First-principles data

rutile SnO2 by DFT (r2SCAN) → static relative permittivity 11.1; vs experimental value: static permittivity = 14 (cassiterite, natural mineral, dielectric-liquid separation method)
C16H16CdN6O8 (P-1, No. 2) by r2SCAN and r2SCAN+rVV10 → static relative permittivity 4.3